Calculated properties

| Compound | Space group | System | Theory | Four-phonon scattering fraction for heat-carrying modes at 300 K from the Boltzmann transport equation with r2SCAN and an altered atomic mass for one element [%] | Mean free path above which phonons carry half of the heat at 300 K (Boltzmann transport equation, r²SCAN, altered mass for one element) [nm] | Lattice thermal conductivity along the a axis at 300 K from the Boltzmann transport equation in r2SCAN with the atomic mass of one element changed [W m-1 K-1] | b-axis lattice thermal conductivity at 300 K (BTE, r2SCAN) with the atomic mass of one element changed [W m-1 K-1] | Lattice thermal conductivity along the c axis at 300 K (BTE, r2SCAN, one element's mass modified) [W m-1 K-1] |
|---|---|---|---|---|---|---|---|---|
| monoclinic CaMg5O6 | C2/m, monoclinic | temperature: 300, mass of: Ca, mass: 112.4 | Boltzmann equation in r²SCAN, with Ca's mass set to 112.4 | 6.2 | 48.7 | 9.81 | 8.81 | 10.27 |